With r2SCAN, we obtain for Au₃CsSi₂ (Pmmn) a net moment of 0.00 μB per formula unit.
With HSE06, we obtain for Zn₄CuMgO₆ (P3) (remark: another spin order may be lower) a total spin moment of 1.00 μB per formula unit.
Calculations on ZnHg₂Te₃ (Cc) with HSE06+D3 yield a total magnetic moment of 0.00 μB per formula unit.
With r2SCAN, we obtain for NbSiSb (P4/nmm) a magnetic moment of 0.00 μB/formula unit.
With HSE06+D3, we obtain for YIrW3Se12 (R3) a net moment per formula unit of 0.00 μB.
Calculations on PbF4 (I4/mmm) with optB86b-vdW yield a net moment per formula unit of 0.00 μB.
With r2SCAN, we obtain for InYRa₂O₅ (P2₁/m) a net magnetic moment of 0.00 μB/formula unit.
Calculations on VPt₂Ge (Pmma) with r2SCAN yield a magnetic moment of 0.00 μB/formula unit.